Calculated properties

Task: estimate the r2SCAN meta-GGA result for Sn3Ba2Ge (space group Pmm2).
Answer: unit cell volume (6 atoms) 206.9 Å³

Task: estimate the DFT (PBEsol) result for GaCd2AgS4 (space group Pmn21).
Answer: volume of the conventional unit cell (16 atoms) 366.6 Å³

Q: What does HISS give for NpI3 (space group P63/m) (remark: not the ground state)?
A: The volume of the conventional unit cell (8 atoms) is 309.8 Å³.

Q: What does r²SCAN+rVV10 give for CsSnSbS3 (space group P21/m)?
A: The unit cell volume (12 atoms) is 347.4 Å³.

Q: What does r2SCAN meta-GGA give for SnBa2B6S12 (space group R-3)?
A: The volume of the unit cell (hexagonal axes, Z = 3) is 1428 Å³.

Task: estimate the r2SCAN meta-GGA result for CoLa2SiGe (space group Cm).
Answer: volume of the conventional unit cell (Z = 4) 454.9 Å³ and volume per atom 22.75 Å³

Q: What does DFT (PBEsol) give for rock-salt NaI?
A: The cell volume is 262.6 Å³, the number of atoms in the cell is 8 and the volume per atom is 32.82 Å³.

Task: estimate the revPBE+D3(BJ) result for InNaO2 (space group R-3m).
Answer: volume of the unit cell (hexagonal axes, 12 atoms) 184.4 Å³ and volume per atom 15.37 Å³

Q: What does r2SCAN meta-GGA give for CoNaO2 (space group Fd-3m)?
A: The cell volume (64 atoms) is 582.4 Å³.

Task: estimate the rev-vdW-DF2 result for rutile ZnF2 (space group P42/mnm).
Answer: unit cell volume (6 atoms) 71.22 Å³ and volume per atom 11.87 Å³

Q: What does DFT (PBEsol) give for GdOH (space group R-3m)?
A: The unit cell volume (hexagonal axes, 18 atoms) is 233.1 Å³.

Task: estimate the r2SCAN meta-GGA result for Al5NiPt3 (space group P3m1).
Answer: unit cell volume 150.3 Å³, number of atoms in the cell 9 and volume per atom 16.70 Å³

Task: estimate the MACE-MPA-0 (machine-learned potential) result for SiAs2O7 (space group P63/m).
Answer: cell volume 271.0 Å³ and number of formula units Z 2

Q: What does r2SCAN meta-GGA give for AlMg2LiSe4 (space group I-4)?
A: The volume of the unit cell is 393.9 Å³, the number of formula units Z is 2 and the volume per atom is 24.62 Å³.

Q: What does DFT (PBEsol) give for NbTa3C4 (space group P2/c)?
A: The cell volume is 175.3 Å³ and the number of formula units Z is 2.

Q: What does DFT-LDA give for Hg2SSe (space group Cm)?
A: The unit cell volume is 422.6 Å³, the number of atoms in the cell is 16 and the volume per atom is 26.41 Å³.